{"formula": "La2Pd4CuSn3", "sg": "P-4m2", "xc": "r²SCAN", "σ_abs/V for a small spherical nanoparticle in water at λ = 400–700 nm [μm²/μm³]": 25, "σ_abs/V for a small spherical nanoparticle in water at λ = 700–1350 nm [μm²/μm³]": 7.8}
{"formula": "Ca2N2F", "sg": "C2/c", "xc": "r²SCAN", "σ_abs/V for a small spherical nanoparticle in water at λ = 400–700 nm [μm²/μm³]": 15, "σ_abs/V for a small spherical nanoparticle in water at λ = 700–1350 nm [μm²/μm³]": 19}
{"formula": "Ni3PdZn4", "sg": "R-3m", "xc": "r²SCAN", "σ_abs/V for a small spherical nanoparticle in water at λ = 400–700 nm [μm²/μm³]": 24, "σ_abs/V for a small spherical nanoparticle in water at λ = 700–1350 nm [μm²/μm³]": 6.1}
{"formula": "Au8Zn", "sg": "Immm", "xc": "r²SCAN", "σ_abs/V for a small spherical nanoparticle in water at λ = 400–700 nm [μm²/μm³]": 31, "σ_abs/V for a small spherical nanoparticle in water at λ = 700–1350 nm [μm²/μm³]": 1.1}
{"formula": "Mg2CuAu5", "sg": "Pbam", "xc": "r²SCAN", "σ_abs/V for a small spherical nanoparticle in water at λ = 400–700 nm [μm²/μm³]": 23, "σ_abs/V for a small spherical nanoparticle in water at λ = 700–1350 nm [μm²/μm³]": 1.8}
{"formula": "RhPtSb4", "sg": "P21/c", "xc": "r²SCAN", "σ_abs/V for a small spherical nanoparticle in water at λ = 400–700 nm [μm²/μm³]": 9.1, "σ_abs/V for a small spherical nanoparticle in water at λ = 700–1350 nm [μm²/μm³]": 3.9}
{"formula": "Pt8Cu2Ga", "sg": "C2/m", "xc": "r²SCAN", "σ_abs/V for a small spherical nanoparticle in water at λ = 400–700 nm [μm²/μm³]": 13, "σ_abs/V for a small spherical nanoparticle in water at λ = 700–1350 nm [μm²/μm³]": 2.8}
{"formula": "Ba2Pt6GaSi", "sg": "R-3m", "xc": "r²SCAN", "σ_abs/V for a small spherical nanoparticle in water at λ = 400–700 nm [μm²/μm³]": 16, "σ_abs/V for a small spherical nanoparticle in water at λ = 700–1350 nm [μm²/μm³]": 5.7}
{"formula": "La2Rh3IrGa4", "sg": "P-4m2", "xc": "r²SCAN", "σ_abs/V for a small spherical nanoparticle in water at λ = 400–700 nm [μm²/μm³]": 19, "σ_abs/V for a small spherical nanoparticle in water at λ = 700–1350 nm [μm²/μm³]": 5.9}
{"formula": "PtAsBr", "sg": "P42/mmc", "xc": "r2SCAN+rVV10", "σ_abs/V for a small spherical nanoparticle in water at λ = 400–700 nm [μm²/μm³]": 18, "σ_abs/V for a small spherical nanoparticle in water at λ = 700–1350 nm [μm²/μm³]": 2.2}
{"formula": "CaAu6Ga", "sg": "P4/mmm", "xc": "r²SCAN", "σ_abs/V for a small spherical nanoparticle in water at λ = 400–700 nm [μm²/μm³]": 25, "σ_abs/V for a small spherical nanoparticle in water at λ = 700–1350 nm [μm²/μm³]": 3.9}
{"formula": "Sc4Pt3Zn", "sg": "R-3m", "xc": "r²SCAN", "σ_abs/V for a small spherical nanoparticle in water at λ = 400–700 nm [μm²/μm³]": 28, "σ_abs/V for a small spherical nanoparticle in water at λ = 700–1350 nm [μm²/μm³]": 6.2}
{"formula": "ScHfRuCu", "sg": "P4mm", "xc": "r²SCAN", "σ_abs/V for a small spherical nanoparticle in water at λ = 400–700 nm [μm²/μm³]": 16, "σ_abs/V for a small spherical nanoparticle in water at λ = 700–1350 nm [μm²/μm³]": 6.3}
{"formula": "WPdPt2", "sg": "P4/mmm", "xc": "r²SCAN", "σ_abs/V for a small spherical nanoparticle in water at λ = 400–700 nm [μm²/μm³]": 10, "σ_abs/V for a small spherical nanoparticle in water at λ = 700–1350 nm [μm²/μm³]": 3.5}
{"formula": "Mg5Au6Ga", "sg": "Immm", "xc": "r²SCAN", "σ_abs/V for a small spherical nanoparticle in water at λ = 400–700 nm [μm²/μm³]": 7.7, "σ_abs/V for a small spherical nanoparticle in water at λ = 700–1350 nm [μm²/μm³]": 2.2}
{"formula": "rocksalt GeSe", "sg": "Fm-3m", "xc": "r²SCAN", "σ_abs/V for a small spherical nanoparticle in water at λ = 400–700 nm [μm²/μm³]": 6.5, "σ_abs/V for a small spherical nanoparticle in water at λ = 700–1350 nm [μm²/μm³]": 1.4}
{"formula": "HfMnPt2", "sg": "P4/mmm", "xc": "r²SCAN", "σ_abs/V for a small spherical nanoparticle in water at λ = 400–700 nm [μm²/μm³]": 16, "σ_abs/V for a small spherical nanoparticle in water at λ = 700–1350 nm [μm²/μm³]": 7.1}
{"formula": "La2GaAl2Si", "sg": "P-6m2", "xc": "r²SCAN", "σ_abs/V for a small spherical nanoparticle in water at λ = 400–700 nm [μm²/μm³]": 15, "σ_abs/V for a small spherical nanoparticle in water at λ = 700–1350 nm [μm²/μm³]": 4.6}
{"formula": "Ti3Ag", "sg": "Pm-3n", "xc": "r²SCAN", "σ_abs/V for a small spherical nanoparticle in water at λ = 400–700 nm [μm²/μm³]": 19, "σ_abs/V for a small spherical nanoparticle in water at λ = 700–1350 nm [μm²/μm³]": 3.2}
{"formula": "DyNiC2", "sg": "Amm2", "xc": "r²SCAN", "σ_abs/V for a small spherical nanoparticle in water at λ = 400–700 nm [μm²/μm³]": 15, "σ_abs/V for a small spherical nanoparticle in water at λ = 700–1350 nm [μm²/μm³]": 7.3}
{"formula": "MgPd3Au", "sg": "C2/c", "xc": "r²SCAN", "σ_abs/V for a small spherical nanoparticle in water at λ = 400–700 nm [μm²/μm³]": 19, "σ_abs/V for a small spherical nanoparticle in water at λ = 700–1350 nm [μm²/μm³]": 5.2}
{"formula": "Ni3PdN", "sg": "Pm-3m", "xc": "r²SCAN", "σ_abs/V for a small spherical nanoparticle in water at λ = 400–700 nm [μm²/μm³]": 22, "σ_abs/V for a small spherical nanoparticle in water at λ = 700–1350 nm [μm²/μm³]": 6.3}
{"formula": "YPtAl11", "sg": "C2/m", "xc": "r²SCAN", "σ_abs/V for a small spherical nanoparticle in water at λ = 400–700 nm [μm²/μm³]": 7.8, "σ_abs/V for a small spherical nanoparticle in water at λ = 700–1350 nm [μm²/μm³]": 1.8}
{"formula": "CaMgGa4", "sg": "P-6m2", "xc": "r²SCAN", "σ_abs/V for a small spherical nanoparticle in water at λ = 400–700 nm [μm²/μm³]": 7.9, "σ_abs/V for a small spherical nanoparticle in water at λ = 700–1350 nm [μm²/μm³]": 2.4}
{"formula": "Sr4AlSb4", "sg": "P42/nmc", "xc": "r2SCAN+rVV10", "σ_abs/V for a small spherical nanoparticle in water at λ = 400–700 nm [μm²/μm³]": 8.6, "σ_abs/V for a small spherical nanoparticle in water at λ = 700–1350 nm [μm²/μm³]": 5.4}
{"formula": "In", "sg": "Cmce", "xc": "r²SCAN", "σ_abs/V for a small spherical nanoparticle in water at λ = 400–700 nm [μm²/μm³]": 8.1, "σ_abs/V for a small spherical nanoparticle in water at λ = 700–1350 nm [μm²/μm³]": 3.1}
{"formula": "TiNb2P", "sg": "Cmcm", "xc": "r²SCAN", "σ_abs/V for a small spherical nanoparticle in water at λ = 400–700 nm [μm²/μm³]": 11, "σ_abs/V for a small spherical nanoparticle in water at λ = 700–1350 nm [μm²/μm³]": 4.1}
{"formula": "BaCa2Si6", "sg": "Immm", "xc": "r²SCAN", "σ_abs/V for a small spherical nanoparticle in water at λ = 400–700 nm [μm²/μm³]": 13, "σ_abs/V for a small spherical nanoparticle in water at λ = 700–1350 nm [μm²/μm³]": 6.9}
{"formula": "CuAgAuZn2", "sg": "Cmcm", "xc": "r²SCAN", "σ_abs/V for a small spherical nanoparticle in water at λ = 400–700 nm [μm²/μm³]": 21, "σ_abs/V for a small spherical nanoparticle in water at λ = 700–1350 nm [μm²/μm³]": 1.3}
{"formula": "PtCu5Au6", "sg": "Immm", "xc": "r²SCAN", "σ_abs/V for a small spherical nanoparticle in water at λ = 400–700 nm [μm²/μm³]": 26, "σ_abs/V for a small spherical nanoparticle in water at λ = 700–1350 nm [μm²/μm³]": 3.6}
{"formula": "Rh7Te", "sg": "Fm-3m", "xc": "r²SCAN", "σ_abs/V for a small spherical nanoparticle in water at λ = 400–700 nm [μm²/μm³]": 8.6, "σ_abs/V for a small spherical nanoparticle in water at λ = 700–1350 nm [μm²/μm³]": 2.3}
{"formula": "Sc2TiRu3", "sg": "P4/mmm", "xc": "r²SCAN", "σ_abs/V for a small spherical nanoparticle in water at λ = 400–700 nm [μm²/μm³]": 9.9, "σ_abs/V for a small spherical nanoparticle in water at λ = 700–1350 nm [μm²/μm³]": 8.0}